ScNiSi deposited on 3C-SiC (001)
functional: r2SCAN with HSE06 band edges
remark: this method failed its lab check
electron barrier: 0.37 eV
hole barrier: 1.85 eV

rhombohedral PdCoO$_2$ (01$\bar{1}$2) contact on rhombohedral ScCl$_3$ (0001)
functional: r2SCAN+rVV10 with HSE06 band edges
remark: this method failed a lab check: a barrier's change between two metals on one substrate
electron barrier: 0.94 eV
hole barrier: 4.21 eV

Au (001)–polar orthorhombic hafnia-type HfO$_2$ (100) interface
functional: r2SCAN+rVV10 with HSE06 band edges
electron barrier: 2.49 eV
experiment: Au on HfO2: Schottky barrier for electrons 3.7 eV (film, internal photoemission)

hexagonal Ti (10$\bar{1}$0) contact on orthorhombic GeSe (100)
functional: r2SCAN+rVV10 with HSE06 band edges
remark: this method failed a lab check: a barrier's change between two metals on one substrate
electron barrier: 0.76 eV
hole barrier: 0.57 eV